Computed values

crystal; symmetry; functional; barium electric field gradient (Vzz) [×10²¹ V/m²]; EFG asymmetry parameter η at the Ba site; magnitude of the Ba quadrupole coupling constant [MHz]; Ba NQR frequency ν_NQR (highest line) [MHz]; calcium electric field gradient (Vzz) [×10²¹ V/m²]; platinum electric field gradient (Vzz) [×10²¹ V/m²]
Ba₃CaPt; Pm3̄m; DFT-r2SCAN; -7.91; 0.00; 45.1; 22.6; 0.00; 0.00